Calculated properties

| Compound | Space group | System | expt. | Functional | Remark | Result |
|---|---|---|---|---|---|---|
| orthorhombic Ca₄AlSi₃ | Pmm2 | - | - | DFT-r2SCAN | - | bulk modulus K 51 GPa |
| orthorhombic Co₂Pd₃Ni₃ | Pmmm | - | - | DFT-PBEsol | - | volume per atom 12.1 Å^3/atom |
| germanium-I | - | Ga–S defect pair (Ga_Ge–S_Ge) | - | DFT-HSE06 | shallow levels aren't counted | maximum stable defect charge q 1 e; most negative stable charge state -1 e |
| rhombohedral ordered ZnS₀.₈Se₀.₂ | R3m | - | - | Stillinger-Weber (force field) | - | bulk modulus K 83 GPa |
| hexagonal Mg₃Au | P6₃/mmc | - | - | DFT-r2SCAN | - | DOS(E_F) (with SOC) 0.28 per eV per atom |
| WNi12Al3 | P4/mmm | - | - | DFT-r2SCAN | - | DOS(E_F) (with SOC) 0.36 per eV per atom; E_coh (SOC) 4.91 eV/atom |
| corundum-type vanadium sesquioxide | - | - | formation enthalpy -2.545 eV/atom (298 K) | optB86b-vdW | - | ΔE_f -2.47 eV/atom |
| hexagonal molybdenum ditelluride | - | hole trapped by its own lattice distortion | - | r²SCAN+rVV10 | no self-trapped carrier was found | self-trapping energy 0.00 eV |
| W on GaN(000-1) | - | - | - | DFT-r2SCAN | - | γ_int 1.97 J m-2 |
| tetragonal zircon bismuth vanadate | I4₁/amd | - | BiVO4 (phase not stated): refractive index 2.45 (single crystal, at 670 nm, mean refractive index) | HSE06+BSE | - | ground-state direct-exciton binding energy 0.470 eV; first bright exciton energy E_X 3.276 eV; refractive index at 589 nm including excitonic effects 2.468 |
| rhombohedral ScTaMn₄ | R3m | - | - | DFT-r2SCAN | - | reflectivity for light of wavelength 450 nm 54 %; reflectivity for light of wavelength 550 nm 55 %; reflectivity for light of wavelength 633 nm 57 %; reflectivity for light of wavelength 650 nm 57 % |
| NaPtAlO4 | Imma | - | - | DFT-r2SCAN | - | hull distance 0.0 meV/atom; cohesive energy per atom 5.00 eV/atom; density 6.60 g/cm³; E_form (SOC) -1.908 eV/atom |
| tetragonal Mo₂IrSi₃ | P4/mmm | - | - | LDA (VWN) | - | D(E) averaged from about 0.2 eV below to about 0.2 eV above E_F 0.617 states/eV per atom |
| hexagonal MnFeGe | P-62m | - | - | DFT-r2SCAN | - | density 7.74 g/cm³ |
| orthorhombic Sc₃Ge₂S | Immm | - | - | DFT-r2SCAN | - | density 4.34 g/cm³; E_hull (compound itself excluded from the hull) 77 meV/atom; DOS at E_F 0.41 per eV per atom |
| hexagonal SrAs₂O₆ | P6₃/mcm | - | - | DFT-r2SCAN | - | VB1–VB2 splitting 0.00 eV |
| Tl2B2Se7 | C2/c | - | - | r²SCAN+rVV10 | - | per-axis rms displacement of Tl atoms from equilibrium at 298 K 0.189 Å; per-axis rms displacement of B atoms from equilibrium at 298 K 0.138 Å; per-axis rms displacement of Se atoms from equilibrium at 298 K 0.148 Å |
| orthorhombic HfZr₂Ir₃ | Immm | - | - | DFT-r2SCAN | - | Hf-site V_zz -6.39 ×10²¹ V/m²; absolute value of the nuclear quadrupole coupling constant of hafnium 521 MHz; highest Hf NQR frequency 110 MHz; Zr-site V_zz 2.79 ×10²¹ V/m²; electric field gradient asymmetry η at the zirconium nucleus 0.94 |
| trigonal CoTi₂Cu₂ | P-3m1 | - | - | DFT-PBEsol | - | D(E) averaged from about 0.2 eV below to about 0.2 eV above E_F 1.069 states/eV per atom; near-E_F spin polarization -9.52 %; largest local magnetic moment (spin contribution) 0.441 μB |
| Si(001) covered by Al | - | - | - | DFT-r2SCAN | - | γ_int 1.01 J m-2 |
| monoclinic Fe₂F₅·2H₂O | C2/c | - | - | r²SCAN+U | - | O-site V_zz -16.1 ×10²¹ V/m²; electric field gradient asymmetry η at the oxygen nucleus 0.60; absolute value of the nuclear quadrupole coupling constant of oxygen 9.95 MHz; highest O NQR frequency 2.81 MHz |
| monoclinic Mg₃CdZn₂Te₆ | Cm | - | - | DFT-r2SCAN | - | calculated E_gap 2.11 eV |
| tetragonal Sr₂Ag₂SeSF₂ | P4mm | - | - | DFT-r2SCAN | signs depend on the cell's orientation | e15 coefficient 0.09 C/m2; e31 coefficient 0.04 C/m2; e33 coefficient 0.01 C/m2 |
| orthorhombic ordered Mg₀.₄Cd₀.₂Zn₀.₄Se | Imm2 | calculated at 300 K | - | r²SCAN+rVV10 | - | cubic force at classical thermal amplitudes (% of harmonic) 22; four-phonon share of heat-carrying phonon scattering in per cent 15; 100 × κ_C/(κ_P + κ_C) 2 |